Simulation summary

DFT (r2SCAN) run on orthorhombic Zr-Ti-Bi compound Zr3TiBi2 (space group Immm, no. 71) finished: elastic constant C44 = 9.5 GPa, elastic constant C55 = 13.9 GPa, elastic constant C66 = 95.9 GPa
r2SCAN+rVV10 run on monoclinic MnSb2N4H8S4 (space group C2/c, no. 15) finished: elastic constant C46 = 6.6 GPa
DFT (r2SCAN) run on orthorhombic Mn-Rh-Zn compound Mn2Rh3Zn (space group Cmmm, no. 65) finished: elastic constant C11 = 320 GPa, elastic constant C12 = 77.7 GPa, elastic constant C13 = 149 GPa, elastic constant C22 = 316 GPa, elastic constant C23 = 150 GPa, elastic constant C33 = 246 GPa
DFT (r2SCAN) run on orthorhombic Y4NS3 (space group Cmmm, no. 65) finished: elastic constant C44 = 55.6 GPa, elastic constant C55 = 108 GPa, elastic constant C66 = 50.4 GPa
r2SCAN+U run on triclinic CrV(P2O7)2 (space group P1, no. 1) finished: elastic constant C24 = -2.3 GPa, elastic constant C25 = -4.4 GPa, elastic constant C26 = 19.2 GPa, elastic constant C34 = -2.5 GPa, elastic constant C35 = -4.7 GPa, elastic constant C36 = 31.0 GPa
r2SCAN+U run on MgW4O12 (space group P1) finished: elastic constant C24 = -8.5 GPa, elastic constant C25 = -1.8 GPa, elastic constant C26 = -1.7 GPa, elastic constant C34 = 18.6 GPa, elastic constant C35 = -4.2 GPa, elastic constant C36 = -2.0 GPa
DFT (r2SCAN) run on trigonal Sc-Pd-Sn compound Sc2Pd4Sn3 (space group P-3m1, no. 164) finished: elastic constant C11 = 171 GPa, elastic constant C12 = 105 GPa, elastic constant C13 = 73.1 GPa, elastic constant C33 = 209 GPa, elastic constant C44 = 11.9 GPa, elastic constant C14 = 17.4 GPa
r2SCAN+U run on triclinic MgV4O4(PO4)4 (space group P-1, no. 2) finished: elastic constant C45 = -1.1 GPa, elastic constant C46 = -9.7 GPa, elastic constant C56 = -4.7 GPa
DFT (r2SCAN) run on monoclinic lanthanum copper germanide La3Cu2Ge4 (space group C2/m, no. 12) finished: elastic constant C46 = -3.1 GPa
DFT (r2SCAN) run on orthorhombic Nb-Pd compound Nb3Pd (space group Cmmm, no. 65) finished: elastic constant C44 = 46.6 GPa, elastic constant C55 = 72.9 GPa, elastic constant C66 = 67.1 GPa
DFT (r2SCAN) run on monoclinic strontium indium germanide Sr2In2Ge3 (space group C2/m, no. 12) finished: elastic constant C44 = 32.4 GPa, elastic constant C55 = 29.4 GPa, elastic constant C66 = 21.4 GPa, elastic constant C15 = -7.3 GPa, elastic constant C25 = 4.4 GPa, elastic constant C35 = -5.5 GPa
DFT (r2SCAN) run on hexagonal strontium iridium silicide Sr2Ir12Si7 (space group P-6, no. 174) finished: elastic constant C11 = 327 GPa, elastic constant C12 = 163 GPa, elastic constant C13 = 188 GPa, elastic constant C33 = 305 GPa, elastic constant C44 = 130 GPa
r2SCAN+rVV10 run on rhombohedral cesium uranium sulfide Cs6US6 (space group R-3, no. 148) finished: elastic constant C15 = -3.4 GPa
DFT (r2SCAN) run on BaIrZnIn2 (space group P4/mmm) finished: elastic constant C11 = 195 GPa, elastic constant C12 = 17.6 GPa, elastic constant C13 = 15.2 GPa, elastic constant C33 = 161 GPa, elastic constant C44 = 18.3 GPa, elastic constant C66 = 12.5 GPa
DFT (r2SCAN) run on Mn2ZrS4 (space group P4122) finished: elastic constant C11 = 109 GPa, elastic constant C12 = 42.3 GPa, elastic constant C13 = 58.8 GPa, elastic constant C33 = 92.6 GPa, elastic constant C44 = 34.8 GPa, elastic constant C66 = 17.5 GPa
DFT (r2SCAN) run on Pd4Au3Zn2 (space group C2/m) finished: elastic constant C46 = -5.8 GPa
r2SCAN+U run on monoclinic iron aluminum chromium oxide FeAlCrO4 (space group C2/c, no. 15) finished: elastic constant C46 = -5.2 GPa
DFT (r2SCAN) run on trigonal AgIrSbO6 (space group P-31c, no. 163) finished: elastic constant C11 = 235 GPa, elastic constant C12 = 129 GPa, elastic constant C13 = 45.0 GPa, elastic constant C33 = 70.9 GPa, elastic constant C44 = 13.5 GPa, elastic constant C15 = -5.4 GPa
DFT (r2SCAN) run on tetragonal Pt4GeSi (space group P4/mmm, no. 123) finished: elastic constant C11 = 295 GPa, elastic constant C12 = 215 GPa, elastic constant C13 = 162 GPa, elastic constant C33 = 248 GPa, elastic constant C44 = 56.5 GPa, elastic constant C66 = 158 GPa
DFT (r2SCAN) run on Ni2RuSe4 (space group P-1) finished: elastic constant C44 = 51.2 GPa, elastic constant C55 = 61.5 GPa, elastic constant C66 = 54.3 GPa, elastic constant C14 = -5.5 GPa, elastic constant C15 = -11.7 GPa, elastic constant C16 = 19.4 GPa
DFT (r2SCAN) run on monoclinic yttrium zinc selenide Y6ZnSe5 (space group C2/m, no. 12) finished: elastic constant C46 = 19.9 GPa
DFT (r2SCAN) run on monoclinic Y-Ag-Al compound Y3AgAl3 (space group C2/m, no. 12) finished: elastic constant C44 = 55.4 GPa, elastic constant C55 = 37.3 GPa, elastic constant C66 = 43.7 GPa, elastic constant C15 = -1.0 GPa, elastic constant C25 = 0.9 GPa, elastic constant C35 = 2.7 GPa
DFT (r2SCAN) run on cubic Si3As4 (space group P-43m, no. 215) finished: elastic constant C11 = 111 GPa, elastic constant C12 = 43.5 GPa, elastic constant C44 = 57.7 GPa
r2SCAN+rVV10 run on P2Se (space group P21/m) finished: elastic constant C11 = 67.6 GPa, elastic constant C12 = 14.1 GPa, elastic constant C13 = 7.9 GPa, elastic constant C22 = 182 GPa, elastic constant C23 = 10.9 GPa, elastic constant C33 = 34.3 GPa
DFT (r2SCAN) run on orthorhombic Y-Pd-Zn compound Y3PdZn3 (space group Imm2, no. 44) finished: elastic constant C44 = 29.8 GPa, elastic constant C55 = 14.1 GPa, elastic constant C66 = 39.4 GPa
DFT (r2SCAN) run on tetragonal Ba-Ag-Zn compound BaAg4Zn2 (space group I4/mmm, no. 139) finished: elastic constant C11 = 91.7 GPa, elastic constant C12 = 61.3 GPa, elastic constant C13 = 39.8 GPa, elastic constant C33 = 118 GPa, elastic constant C44 = 18.4 GPa, elastic constant C66 = 9.7 GPa
r2SCAN+U run on triclinic zinc iron tin oxide ZnFeSn2O6 (space group P1, no. 1) finished: elastic constant C11 = 307 GPa, elastic constant C12 = 156 GPa, elastic constant C13 = 109 GPa, elastic constant C22 = 281 GPa, elastic constant C23 = 97.9 GPa, elastic constant C33 = 211 GPa
DFT (r2SCAN) run on Ca2ScVO6 (space group P21/c) finished: elastic constant C11 = 286 GPa, elastic constant C12 = 131 GPa, elastic constant C13 = 103 GPa, elastic constant C22 = 296 GPa, elastic constant C23 = 102 GPa, elastic constant C33 = 320 GPa
DFT (r2SCAN) run on monoclinic Pt-Ag-Zn compound PtAgZn4 (space group C2/m, no. 12) finished: elastic constant C11 = 191 GPa, elastic constant C12 = 93.6 GPa, elastic constant C13 = 94.5 GPa, elastic constant C22 = 175 GPa, elastic constant C23 = 110 GPa, elastic constant C33 = 167 GPa
r2SCAN+U+rVV10 run on orthorhombic chromium fluoride CrF5 (space group Pbcm, no. 57) finished: elastic constant C44 = 15.1 GPa, elastic constant C55 = 13.8 GPa, elastic constant C66 = 12.7 GPa
r2SCAN+rVV10 run on orthorhombic barium chromium selenide BaCr2Se4 (space group Pmmn, no. 59) finished: elastic constant C11 = 96.8 GPa, elastic constant C12 = 27.7 GPa, elastic constant C13 = 34.7 GPa, elastic constant C22 = 95.8 GPa, elastic constant C23 = 29.4 GPa, elastic constant C33 = 99.5 GPa
r2SCAN+U run on monoclinic barium yttrium iron oxide Ba6Y2Fe4O15 (space group P2/c, no. 13) finished: elastic constant C44 = 38.9 GPa, elastic constant C55 = 51.6 GPa, elastic constant C66 = 48.1 GPa, elastic constant C15 = -3.2 GPa, elastic constant C25 = 1.4 GPa, elastic constant C35 = -1.6 GPa